Calculated properties

Formula  Symmetry  Case  Theory  Result
Tl2HgSiTe4  I-42m  -  r2SCAN+rVV10  effective hole mass parallel to the ab plane 0.40 m_e; c-axis hole mass m_h,c 2.5 m_e
triclinic Al24Er4Pt9  P-1  (010)-oriented surface, terminated by Al over PtAl2  r2SCAN  E_vac − E_F 4.30 eV
Fm-3m Rb2Se(110)/Pm-3m SrTiO3(110)  -  -  r2SCAN+rVV10  work of interfacial separation 0.765 J/m2; minimum atom–atom distance between film and substrate 2.80 angstrom; interface dipole -1.62 eV
monoclinic Br6Cs2NaY  P21/c  -  r2SCAN+rVV10  V_zz at the Cs nucleus -1.08 ×10²¹ V/m²; asymmetry parameter η of the Cs EFG tensor 0.89; magnitude of e²qQ/h at the Cs site 0.090 MHz; max. NQR freq. (Cs) 0.018 MHz; V_zz at the Na nucleus 0.023 ×10²¹ V/m²; asymmetry parameter η of the Na EFG tensor 0.25